We ran PBEsol against the same mixture on GdTa4C5 (space group R-3m) (compare: mixture) and found that its formation energy with respect to competing phases (PBEsol) is -3 meV per atom.